Computed values

* Ni4Rh (#139): PBEsol+DMFT electronic heat capacity coefficient γ 59.05 mJ/(mol K²)
* Pd2Sn3 (#194): PBEsol+DMFT electronic heat capacity coefficient γ 3.925 mJ/(mol K²)
* HfNbTa (#156): PBEsol+DMFT electronic heat capacity coefficient γ 9.921 mJ/(mol K²)
* PtPd3Ni4 (I4/mmm), -3% biaxial strain in the (001) plane: PBEsol+DMFT electronic heat capacity coefficient γ 80.88 mJ/(mol K²)
* Ta3NbVN5 (P3m1): PBEsol+DMFT electronic heat capacity coefficient γ 1.30 mJ/(mol K²)
* LaNi3Pt2 (#191): PBEsol+DMFT electronic heat capacity coefficient γ 36.366 mJ/(mol K²)
* CrLi2NaO4 (#121): PBEsol+DMFT electronic heat capacity coefficient γ 65.776 mJ/(mol K²)
* CoOTe (#129): PBEsol+DMFT electronic heat capacity coefficient γ 11.724 mJ/(mol K²)
* Ta5V (P4/mmm), -3% uniaxial strain along [110]: PBEsol+DMFT electronic heat capacity coefficient γ 23.358 mJ/(mol K²)
* Au2NiZn (#123): PBEsol+DMFT electronic heat capacity coefficient γ 3.924 mJ/(mol K²)
* Al2CoCu2 (#69): PBEsol+DMFT electronic heat capacity coefficient γ 10.010 mJ/(mol K²)
* FeIr2Ni (#119): PBEsol+DMFT electronic heat capacity coefficient γ 33.984 mJ/(mol K²)